First-principles data

Compound	Symmetry	Case	Theory	Result
CuMg2InSe4	Cm	-	r2SCAN + SOC	valence-band spin splitting 0.00 meV; linear spin-splitting coefficient for holes 0.20 eV Å; conduction-band spin splitting Δc 0.00 meV; linear spin-splitting coefficient of the conduction band 0.26 eV Å
hexagonal thallium(I) orthoborate	No. 176	T/K = 300	r2SCAN meta-GGA	phonon thermal conductivity along the a axis 0.73 W/m-K; b-direction phonon thermal conductivity kph 0.73 W/m-K
cubic Ga7Ag	No. 225	-	HSE12	computed band gap 0.0 eV
cubic Hf3MgN4	No. 221	-	LAK	electronic density of states near the Fermi level (within about 0.2 eV) 0.142 states/eV per atom
orthorhombic thallium tin trichloride	No. 63	-	r2SCAN+rVV10	electron density-of-states effective mass 0.61 m0; effective density of states in the conduction band at 300 K 1.2e+19 cm^-3; spacing of the two lowest CBs 0.41 eV; hole effective mass 0.65 m0; density of states effective mass of holes 1.2 m0; effective density of states at the valence band edge at 300 K 3.1e+19 cm^-3
orthorhombic Ga5Pt3Sr2	No. 72	-	r2SCAN meta-GGA	worst-axis ρ0λ 38.9 ×10⁻¹⁶ Ω m²
cubic Nb2Hg2O7	No. 227	-	r2SCAN meta-GGA	B/G 2.24; longitudinal acoustic velocity 5.76 km s⁻¹; transverse speed of sound 3.05 km s⁻¹; mean acoustic wave velocity 3.40 km s⁻¹; Debye temperature θD 430 K; glass limit of κ_lat 1.2 W/m-K
tetragonal lithium aluminum telluride	No. 122	-	HSE06+D3	computed minimum direct band gap 2.94 eV; crystal density 4.29 g/cc; energy relative to competing phases -49 meV per atom
P21/c Ba3As14(001) on R-3m SrNiF6(10-10)	-	-	r2SCAN+rVV10 with HSE06 band edges	VBO (film relative to the substrate) 3.03 eV; CBO (film relative to the substrate) 0.950 eV
cubic GaPtPdTi	No. 216	-	r2SCAN meta-GGA	mean Bader charge on titanium atoms 1.58 e; mean Bader charge on palladium atoms -0.69 e; mean Bader charge on platinum atoms -1.37 e; mean Bader charge on gallium atoms 0.49 e
hexagonal Ga9Mn2Ca	No. 191	-	r2SCAN meta-GGA	mean Mn spin magnetic moment including the spin polarization it induces 1.87 Bohr magnetons
La2Pd3Si3	Pmmn	-	r2SCAN meta-GGA	N_5d(EF) of La in states/(eV·La atom) 0.73; N_4f(EF) of La in states/(eV·La atom) 0.091; N_4d(EF) of Pd in states/(eV·Pd atom) 0.31; N_3p(EF) of Si in states/(eV·Si atom) 0.51